Calculated properties

Task: estimate the rigid-ion Morse (force field) result for calcium titanium tin oxide (Ca2Ti2SnO8) (space group #12).
Answer: unit-cell volume (Z = 2) 341.4 Å³ and volume per atom 13.13 Å³

Q: What does r2SCAN meta-GGA give for intermetallic NiSn4 (space group #125) (remark: doubtful: it relaxed to a cell whose proportions differ from the given one's by over 8%)?
A: The unit cell volume (Z = 2) is 236.2 Å³ and the volume per atom is 23.62 Å³.